Task: estimate the r2SCAN result for the (100) monoclinic Ba2Cu(BO3)2 surface (space group C2/m) (Ba-terminated, with O beneath, from the bulk band edges).
Answer: surface electron affinity χ 1.8 eV

Task: estimate the HSE06 result for the (001) tetragonal Hf3ZrO8 surface (space group I-42m) (terminated by 2 O, with 2 Hf beneath, from the bulk band edges).
Answer: surface electron affinity χ 2.9 eV

Q: What does HSE06 give for the (010) surface of Na3LiP2O7 (space group C2221) (ending in Li over half a plane of Na and 2 O, from the bulk band edges)?
A: The surface electron affinity χ is -0.5 eV.

Task: estimate the HSE06 result for the (001) tetragonal RbSn2Br5 surface (space group I4/mcm) (terminated by a half-occupied layer of Sn2Br, with 2 Br beneath, from the bulk band edges).
Answer: surface electron affinity χ 3.3 eV

Q: What does HSE06 give for the (010) monoclinic CdZn2S3 surface (space group Cc) (CdZnS-terminated, with S beneath, from the bulk band edges)?
A: The surface electron affinity χ is 3.8 eV.

Q: What does HSE06 give for the (010) facet of monoclinic dysprosium tantalate (DyTaO4) (space group P2/c) (terminated by 2 O, with Dy beneath, from the bulk band edges) (remark: 4f levels left out)?
A: The surface electron affinity χ is 3.0 eV.

Q: What does HSE06 give for the (100) orthorhombic BiAsS3 surface (space group Pnma) (S-terminated, with As (out of AsS), S, S (out of AsS) and 2 Bi beneath, from the bulk band edges)?
A: The surface electron affinity χ is 4.9 eV.

Q: What does r2SCAN+rVV10 give for the (011) surface of Sc2TeS2 (space group Immm) (ending in S over Sc, from the bulk band edges)?
A: The surface electron affinity χ is 4.6 eV.

Task: estimate the r2SCAN+rVV10 result for the (100) surface of Al4SbAs3 (space group P-43m) (ending in half a plane of SbAs over 2 Al, from the bulk band edges).
Answer: surface electron affinity χ 4.5 eV

Task: estimate the HSE06 result for the (100) surface of YBiCu2O2S2 (space group P4mm) (ending in BiCuOS over YCuOS, from the bulk band edges).
Answer: surface electron affinity χ 3.3 eV

Task: estimate the r2SCAN result for the (010) monoclinic NaNd2IrO6 surface (space group P21/c) (O-terminated, with O beneath, from the bulk band edges) (remark: 4f levels left out).
Answer: surface electron affinity χ 4.3 eV

Q: What does r2SCAN give for the (211) cubic Y3Cu3Sb4 surface (space group I-43d) (Cu-terminated, with Sb beneath, from the bulk band edges)?
A: The surface electron affinity χ is 4.7 eV.

Q: What does optPBE-vdW give for the (11-20) surface of Ga4AlAs4Sb (space group R3m) (4.1 Å film)?
A: The surface electron affinity χ is 3.9 eV.

Q: What does HSE06 give for the (0001) trigonal Y2AlF9 surface (space group P-3m1) (terminated by a half-occupied layer of F, with Y beneath, from the bulk band edges)?
A: The surface electron affinity χ is 2.7 eV.

Task: estimate the HISS result for the (100) orthorhombic YbMgGe surface (space group Pnma) (film 3.6 angstroms in thickness) (remark: doubtful: this k-mesh is coarse for a metal).
Answer: surface electron affinity χ 2.2 eV

Q: What does HSE06 give for the (241) orthorhombic Mg3VO4 surface (space group Cmmm) (Mg3VO4-terminated, with Mg3VO4 beneath, from the bulk band edges)?
A: The surface electron affinity χ is 1.1 eV.

Q: What does HSE06 give for the (110) monoclinic SnSiS3 surface (space group P21/c) (Sn-terminated, with 3 S beneath, from the bulk band edges)?
A: The surface electron affinity χ is 3.5 eV.

Q: What does HSE06 give for the (001) orthorhombic GaTi2V2Se8 surface (space group Imm2) (terminated by 2 Se, with 2 Se and 2 V beneath, from the bulk band edges)?
A: The surface electron affinity χ is 5.2 eV.

Task: estimate the HSE06 result for the (100) facet of monoclinic SRO (SrRuO3) (space group P21/m) (O-terminated, with Sr beneath, from the bulk band edges).
Answer: surface electron affinity χ 3.0 eV

Q: What does LDA give for the (11-20) facet of trigonal barium nitride hydride (Ba2NH) (space group P-3m1) (film 3.9 angstroms in thickness)?
A: The surface electron affinity χ is 1.0 eV.

Q: What does HSE06 give for the (001) triclinic C24H24Cl6Cu2N4O8 surface (space group P-1) (terminated by a half-occupied layer of H, with H, C (out of CH), OH, C, CuO2H2 (out of CuO2H3) and O beneath, from the bulk band edges)?
A: The surface electron affinity χ is 3.2 eV.

Task: estimate the r2SCAN result for the (11-20) rhombohedral Zn3GaAlSe6 surface (space group R3) (terminated by Zn2Se2 (out of Zn2Se3), with GaAlSe3 beneath, from the bulk band edges).
Answer: surface electron affinity χ 3.9 eV

Q: What does r2SCAN give for a film with its surfaces parallel to the (001) planes of RbNaCdO2 (~7 Å thick, indexed on the ordered crystal's axes, outermost Rb replaced by Cs)?
A: The electron affinity χ is 1.8 eV.

Task: estimate the HSE06 result for the (11-20) hexagonal Mg3MnH7 surface (space group P63/mmc) (terminated by a half-occupied layer of H, with Mg3MnH3 beneath, from the bulk band edges).
Answer: surface electron affinity χ 1.7 eV

Task: estimate the EV93 result for the (110) orthorhombic RbLiO surface (space group Pnma) (film 9.2 angstroms in thickness).
Answer: surface electron affinity χ 1.4 eV